Calculated properties

Compound  Symmetry  Case  Functional  Remark  Result
orthorhombic Sr2EuCu2GaO7  Ima2  -  r2SCAN+U  -  other spins edge below the valence band top 0.08 eV; other spins edge above the conduction band bottom 0.62 eV
monoclinic MnRhIr3  Cm  -  r2SCAN meta-GGA  -  elastic constant (C11) 509 GPa; elastic constant (C12) 192 GPa; elastic constant (C13) 124 GPa; elastic constant (C22) 459 GPa; elastic constant (C23) 190 GPa; elastic constant (C33) 534 GPa
cubic LiVOsPb  F-43m  -  vdW-DF-cx  -  volume 16 Å³ per atom
cubic Ba2InPaO6  Fm-3m  -  r2SCAN meta-GGA  -  energy above hull 0.0 meV/atom; cohesive energy 6.13 eV/atom; density 7.39 g/cm³; formation energy with spin-orbit coupling -3.150 eV/atom
orthorhombic Na2MoO2F4·H2O  P2_12_12_1  -  r2SCAN+rVV10  -  field gradient Vzz (Mo) 11.7 ×10²¹ V/m²; field gradient's asymmetry (Mo) 0.83; quadrupole coupling size (Mo) 6.20 MHz; highest NQR line (Mo) 1.69 MHz
monoclinic C7H16B9N  Cc  -  r2SCAN+rVV10  -  hole mass (along b) 7.7 m_e; hole mass (at 19° from [101]) 19 m_e; hole mass (at 12° from [10−1]) 47 m_e
hexagonal Laves phase ScRu2  -  -  r2SCAN meta-GGA  −2.75 eV on another face  adsorption energy of F by r2SCAN -2.521 eV
orthorhombic Ba2Si  Pnma  substitutional arsenic impurity at the silicon site, 1-in-8 replacement  rev-vdW-DF2  -  calculated gap between filled and empty levels 0.000 eV